{"compound": "Ho2Pd2Pb", "space_group": "P4/mbm", "method": "r2SCAN", "electric field gradient (EFG) Vzz at palladium nuclei [×10²¹ V/m²]": 11.1, "asymmetry parameter η of the Pd EFG tensor": 0.33, "abs(CQ) for Pd [MHz]": 177, "highest-frequency Pd NQR line [MHz]": 52.1, "electric field gradient (EFG) Vzz at lead nuclei [×10²¹ V/m²]": 20.8, "asymmetry parameter η of the Pb EFG tensor": 0.00}
{"compound": "Pb3Bi2Se6", "space_group": "R-3m", "method": "optB86b-vdW", "total magnetic moment per atom [μ_B/atom]": 0.00}